Computed values

| Formula | Functional | Interfacial energy γ [J/m²] |
|---|---|---|
| interface between Sc5Si3 and Si(111), with La segregation | r2SCAN meta-GGA | 0.48 |
| interface between Ni2P and AlN(0001) | r2SCAN meta-GGA | 1.83 |
| interface between Pd2Si and Ga2AsSb(001) | r2SCAN meta-GGA | 0.73 |
| interface between Hf and AlAs(001) | r2SCAN meta-GGA | -0.05 |
| interface between YSi and Ge(100) | r2SCAN meta-GGA | -0.0648 |
| Ta2C on diamond(111) | r2SCAN meta-GGA | 4.24 |
| TiAl on CdS(10-10) | r2SCAN meta-GGA | -0.01 |
| interface between NbIr3 and ZnSe(001) | r2SCAN meta-GGA | 1.64 |
| interface between IrTe2 and Ga2AsSb(110) | r2SCAN meta-GGA | 0.17 |
| Hf on CdZnTe2(110) | r2SCAN meta-GGA | 0.19 |
| interface between TiSi and Si(100), with Pt segregation | r2SCAN meta-GGA | 1.09 |
| interface between TiC and ZnO(0001) | r2SCAN meta-GGA | -4.14 |
| interface between HfSi and ZnTe(110) | r2SCAN meta-GGA | 1.00 |
| Mo2N on α-Ga2O3(0001) | r2SCAN meta-GGA | 1.92 |
| interface between Ni2Ga3 and c-BN(110) | r2SCAN meta-GGA | 3.90 |
| interface between V3Si and diamond(100) | r2SCAN meta-GGA | 3.70 |
| interface between PtSi and Si(100), with C segregation | r2SCAN meta-GGA | 0.93 |
| Lu5Si3 on Si(001), with segregated H | r2SCAN meta-GGA | 0.76 |
| C49-TiSi2 on diamond(001) | r2SCAN meta-GGA | 3.32 |
| interface between HfPd3 and AlN(0001) | r2SCAN meta-GGA | 2.24 |
| interface between NiAl and ZnO(000-1) | r2SCAN meta-GGA | -1.60 |
| interface between ZrH and GaN(10-10) | r2SCAN meta-GGA | -0.96 |
| Y5Sn3 on c-BN(110) | r2SCAN meta-GGA | 2.57 |
| YSi on H-terminated diamond(110) | r2SCAN meta-GGA | 0.59 |